Simulation summary

At the DFT (r2SCAN) level, a Pt<sub>4</sub>BaGe<sub>12</sub>(100) slab (space group Im-3, cubic) (outermost layer 4 Ge, subsurface 4 Pt) shows a work function of 4.74 eV. At the DFT (r2SCAN) level, ZnInF6 (space group R-3) (at 300 K) shows a frequency below which heat is carried (50%) of 48 cm-1 and a frequency below which heat is carried (90%) of 142 cm-1. According to r²SCAN+rVV10, a film of FeSi (110) on TaRuSb (110) has a work of separation of 4.47 J/m², a shortest distance across of 2.40 Å and an interface dipole of 1.47 eV. At the DFT (r2SCAN) level, the (100) surface plane of Fe4Mn8Y (space group Cm) (YMn4-terminated, with Mn beneath) shows a work function of 3.98 eV. At the r²SCAN with spin–orbit coupling level, holes in Rb2AgAsS4 (space group P-1) shows a highest power factor over relaxation time (300 K) of 9.5 ×10¹⁰ W/(m K² s), a highest power factor over relaxation time (600 K) of 14 ×10¹⁰ W/(m K² s) and a highest power factor over relaxation time (900 K) of 15 ×10¹⁰ W/(m K² s). At the WC level, an In dopant on a Si site (InSi) in wurtzite-stannite Cu<sub>2</sub>MgSiS<sub>4</sub> (sublattice concentration 1/4) (remark: doubtful: it includes the strain energy of another functional's geometry) shows a substitution energy of 1.23 eV. At the hybrid DFT (HSE06) level, a Si vacancy next to a N vacancy (VSi–VN) in sinoite (Si<sub>2</sub>N<sub>2</sub>O) (remark: v_N–v_Si can rearrange into a lower defect; shallow levels aren't counted) shows a highest stable charge of 2 e. At the r²SCAN+U level, WCoMg<sub>2</sub>O<sub>6</sub> (space group P2<sub>1</sub>/c, monoclinic) shows a mean electron effective mass of 4.20 electron masses. According to DFT (r2SCAN), a CrN<sub>2</sub>(10-12) slab (space group P6<sub>3</sub>/mmc, hexagonal) (outermost layer CrN<sub>2</sub>, subsurface CrN<sub>2</sub>, from the bulk band edges) has a surface ionization energy of 4.62 eV. According to r²SCAN+rVV10 and r²SCAN, spinel CdY<sub>2</sub>Se<sub>4</sub> has a mean longitudinal polar phonon of 26 meV. At the DFT (r2SCAN) level, perovskite FeYO<sub>3</sub> shows a largest spin moment on one atom of 4.072 μB. At the DFT (r2SCAN) level, ordered Mg<sub>0.2</sub>Zn<sub>0.8</sub>Pt<sub>3</sub> (space group P4/mmm, tetragonal) shows an interband ε2 (3 eV) of 12 and an interband ε2 (5 eV) of 4.7.